Calculated properties

| formula | symmetry | method | remark | result |
|---|---|---|---|---|
| triclinic C<sub>18</sub>H<sub>21</sub>N | P-1 | r²SCAN+rVV10 | - | energy above hull 136 meV/atom; cohesive energy 4.86 eV/atom; density 1.27 g/cm³ |
| orthorhombic ZrLaSe<sub>3</sub> | Cmcm | r²SCAN+rVV10 | - | elastic constant (C44) 23.7 GPa; elastic constant (C55) 46.1 GPa; elastic constant (C66) 59.3 GPa |
| trigonal ZnGeF<sub>6</sub> | P-31c | r2SCAN | - | calculated band gap 5.5 eV |
| monoclinic VZnP<sub>2</sub>O<sub>7</sub> | P2<sub>1</sub>/c | HSE06 | - | sizes of the largest moments within atomic spheres (V) 2.28 μB |
| trigonal AgAsTeO<sub>6</sub> | P-31c | HSE06 | - | calculated band gap 2.1 eV |
| monoclinic La<sub>6</sub>As<sub>2</sub>Se<sub>3</sub>S | C2/m | r²SCAN+rVV10 | - | nearest neighbours (La–S) 2.96 Å; nearest neighbours (La–As) 3.00 Å; nearest neighbours (La–Se) 3.07 Å |
| Hf4N3 | I4/mmm | r2SCAN | metallic, and in good metals electrons carry most of the heat | electronic thermal conductivity by Wiedemann Franz at 300 K 16 W/(m K); bulk over shear modulus 2.32; longitudinal sound speed 5.25 km/s; transverse sound speed 2.75 km/s; mean sound speed 3.07 km/s; Debye temperature 387 K; minimum lattice thermal conductivity 1.1 W/(m K) |
| Ti7W6O30 | P3 | r2SCAN | - | shear modulus 66 GPa; Young's modulus 159 GPa |